Calculated properties

Tl4SeI2 (Pbam, #55), (110)-oriented surface
functional: r2SCAN+rVV10
surface ionization potential (IP): 5.14 eV

TeSeO4 (Cc, #9), (150)-oriented surface, Se-terminated, with O beneath, from the bulk band edges
functional: DFT-HSE06
surface ionization potential (IP): 7.41 eV

Sr4HfO6 (R-3c), (02-21) surface, ending in O over Sr2O (out of Sr2O2) and O, from the bulk band edges
functional: DFT-r2SCAN
surface ionization potential (IP): 4.63 eV

fergusonite lutetium niobate (C2/c, #15), (11-1)-oriented surface, O-terminated, with Lu beneath, from the bulk band edges
functional: DFT-r2SCAN
surface ionization potential (IP): 6.05 eV

Zr2FePdBi2 (I-42d, #122), (101)-oriented surface, terminated by a half-occupied layer of ZrBi, with Pd beneath, from the bulk band edges
functional: DFT-HSE06
surface ionization potential (IP): 4.05 eV

3C-SiC (F-43m), (100) surface, ending in C over Si, from the bulk band edges
functional: DFT-r2SCAN
surface ionization potential (IP): 5.84 eV
lab value: SiC (cubic, F-43m): surface ionisation energy = 7 eV (photoemission threshold)

Ba4TeSe2S (Imma, #74), (013)-oriented surface, terminated by a half-occupied layer of Ba, with Se3S beneath, from the bulk band edges
functional: r2SCAN+rVV10
surface ionization potential (IP): 3.77 eV

Mn2InCr3Se8 (R-3m, #166), (10-10)-oriented surface, terminated by a half-occupied layer of Cr2Se4, with Se beneath, from the bulk band edges
functional: DFT-HSE06
surface ionization potential (IP): 5.83 eV

palladium diselenide (C2/c, #15), (001)-oriented surface, Se-terminated, with Pd beneath, from the bulk band edges
functional: DFT-r2SCAN
surface ionization potential (IP): 5.33 eV

Sr2MnO4 (I4/mmm), (100) surface, ending in Sr2MnO4 over Sr2MnO4, from the bulk band edges
functional: r2SCAN+U
surface ionization potential (IP): 4.47 eV

sodium lutetium sulfide (R-3m, #166), (10-11)-oriented surface, terminated by a half-occupied layer of Na, with S beneath, from the bulk band edges
functional: DFT-HSE06
surface ionization potential (IP): 5.67 eV

zinc tantalate (P42/mnm, #136), (001)-oriented surface, terminated by a half-occupied layer of ZnO2, with Ta beneath, from the bulk band edges
functional: DFT-r2SCAN
surface ionization potential (IP): 7.06 eV

AgCuAl2Se4 (I-42m), (001) surface, ending in Cu (out of AgCu) over 2 Se, from the bulk band edges
functional: DFT-HSE06
surface ionization potential (IP): 5.44 eV

SrPdTeO6 (P312), (11-20) surface, ending in half a plane of O over half a plane of O and O, from the bulk band edges
functional: DFT-r2SCAN
surface ionization potential (IP): 7.32 eV

K4B10O15(OH)4 (C2/c), (100) surface, ending in H over half a plane of O, B, K, half a plane of O, O and O, from the bulk band edges
functional: DFT-r2SCAN
surface ionization potential (IP): 5.63 eV

Ba2MnB6O12 (R-3, #148), (0001)-oriented surface, Ba-terminated, with B3O6 beneath, from the bulk band edges
functional: r2SCAN+U
surface ionization potential (IP): 3.96 eV

Ba2ZnSi2O7 (C2/c), (001) surface, ending in half a plane of ZnO over O, from the bulk band edges
functional: DFT-HSE06
surface ionization potential (IP): 7.77 eV

MgH2Se2O8 (P21/c, #14), (001)-oriented surface, terminated by a half-occupied layer of Mg, with O beneath, from the bulk band edges
functional: DFT-r2SCAN
surface ionization potential (IP): 9.17 eV

La3GaOS5 (Pnma, #62), (100)-oriented surface, S-terminated, with Ga beneath, from the bulk band edges
functional: DFT-r2SCAN
surface ionization potential (IP): 6.18 eV

thenardite (sodium sulfate), (010)-oriented surface, terminated by 2 O, with Na beneath, from the bulk band edges
functional: DFT-HSE06
surface ionization potential (IP): 8.36 eV

AlCr5Se8 (F-43m, #216), (111)-oriented surface, Cr-terminated, with Al beneath, from the bulk band edges
functional: DFT-HSE06
surface ionization potential (IP): 4.25 eV

CsAsCl4 (P21, #4), (001)-oriented surface
functional: DFT-r2SCAN
surface ionization potential (IP): 6.98 eV

cubic barium zirconate (Pm-3m, #221), (110)-oriented surface, terminated by a half-occupied layer of O, with BaZrO beneath, from the bulk band edges
functional: DFT-HSE06
surface ionization potential (IP): 6.94 eV

BaMg2O3 (Immm, #71), (011)-oriented surface, terminated by a half-occupied layer of Ba, with O beneath, from the bulk band edges
functional: DFT-HSE06
surface ionization potential (IP): 4.14 eV

GaRuF6 (R-3, #148), (10-14)-oriented surface, F-terminated, with F and GaRuF2 beneath, from the bulk band edges
functional: DFT-r2SCAN
surface ionization potential (IP): 7.10 eV

HgZn3S4 (Pmn21), (110) surface, ending in S over Zn and S, from the bulk band edges
functional: DFT-r2SCAN
surface ionization potential (IP): 6.10 eV

Pb5(PO4)3Cl (P63/m), (10-10) surface, ending in Pb over O, from the bulk band edges
functional: DFT-HSE06
surface ionization potential (IP): 6.81 eV

LiLa4NiO8 (Cmmm), (131) surface, ending in half a plane of O over 2 La, from the bulk band edges
functional: r2SCAN+U
surface ionization potential (IP): 5.71 eV

AgCu3In4Te8 (P1, #1), (102)-oriented surface, Te-terminated, with Cu2In2Te2 beneath, from the bulk band edges
functional: DFT-HSE06
surface ionization potential (IP): 5.23 eV

lead diselenide (C2/m, #12), (110)-oriented surface, Se-terminated, with Pb beneath, from the bulk band edges
functional: DFT-HSE06
surface ionization potential (IP): 5.49 eV

K3Ho(PO4)2 (P21/m), (100) surface, ending in half a plane of K over O, from the bulk band edges
functional: DFT-r2SCAN
remark: 4f levels left out
surface ionization potential (IP): 4.56 eV

Ca3GeN3 (R-3, #148), (10-11)-oriented surface, Ca-terminated, with N beneath, from the bulk band edges
functional: DFT-HSE06
surface ionization potential (IP): 2.83 eV